amorphous Sc0.8Ti0.2O1.6 on GaN | DFT (r2SCAN) (remark: a learned potential made the glass) | dielectric film density: 3.594 g/cm3 | electronic contribution to the insulator's dielectric constant: 4.290